Simulation summary

crystal & space group & theory & MAE density [MJ/m³] & magneto-crystalline anisotropy energy E$_{MCA}$ [meV per magnetic atom] \\
\hline
MnTe & Pnma & r2SCAN + SOC & 0.51 & 0.19 \\